First-principles data

We ran r2SCAN on LiMg₆ScO₈ (P4/mmm) and found that its enthalpy of formation is -3.02 eV/atom. When Ca4Ga6O12S (I-43m) is calculated with r2SCAN, the enthalpy of formation is -2.44 eV/atom. When Rb₃PaSe₄ (Cmmm) is calculated with r2SCAN+rVV10, the enthalpy of formation is -1.55 eV/atom. When Ta2Te2O9 (Pbcn) is calculated with r2SCAN, the enthalpy of formation is -2.12 eV/atom. We ran PET-MAD-S 1.6 (machine-learned potential) on Ta₂Zn (Fmmm) and found that its enthalpy of formation is -0.06 eV/atom. We ran r2SCAN+rVV10 on Ta2O5(CO2) (P-1) and found that its enthalpy of formation is -2.57 eV/atom. When Cs2CuAuF8 (Immm) is calculated with r2SCAN, the enthalpy of formation is -2.06 eV/atom. We ran mBEEF on Mg₂Sc₆O (Fm-3m) and found that its enthalpy of formation is -0.69 eV/atom. We ran r2SCAN on SrGeRuO₅ (C2/c) and found that its enthalpy of formation is -2.00 eV/atom. When LaCdIn (P6₃mc) is calculated with r2SCAN, the enthalpy of formation is -0.63 eV/atom. When Ba₂Cu₂(SO₄)Se₂ (C2) is calculated with r2SCAN, the enthalpy of formation is -1.74 eV/atom. We ran OFR2 on Ti₃HfC₄ (Cmmm) (remark: doubtful: it includes the strain energy of another functional's geometry) and found that its enthalpy of formation is -1.03 eV/atom. We ran HSE06 on Ge3Si5 (R3m) and found that its enthalpy of formation is 0.02 eV/atom. We ran r2SCAN on LaFe₂Si₂ (I4/mmm) and found that its enthalpy of formation is -0.48 eV/atom. We ran r2SCAN on AuAgCu2 (P4/mmm) and found that its enthalpy of formation is 0.01 eV/atom. When La₉Rh₄Ir₂ (P-3c1) is calculated with r2SCAN, the enthalpy of formation is -0.70 eV/atom. We ran PBEsol on β-BeI₂ and found that its enthalpy of formation is -0.55 eV/atom. Experiment gives BeI2 (phase not stated) a formation enthalpy of -188.7 kJ/mol (298 K). When LiCu₂SbS₄ (I-42m) is calculated with r2SCAN+SOC, the enthalpy of formation is -0.55 eV/atom. When a random alloy of CaLu0.5Al1.5O4 (Pnma) is calculated with r2SCAN, the enthalpy of formation is -3.32 eV/atom. When BaAg2SiSe4 (I-42m) is calculated with HSE06, the enthalpy of formation is -0.94 eV/atom. We ran PET-MAD-S 1.6 (machine-learned potential) on CsMg4Bi3 (P4/mmm) and found that its enthalpy of formation is -0.52 eV/atom. We ran r2SCAN on Na3CuO2 (Ibam) and found that its enthalpy of formation is -1.23 eV/atom. We ran r2SCAN on Ca2Fe2TaN5 (P21) and found that its enthalpy of formation is -0.90 eV/atom. We ran r2SCAN on Ba₂CaMnSe₄ (P2/m) and found that its enthalpy of formation is -1.89 eV/atom.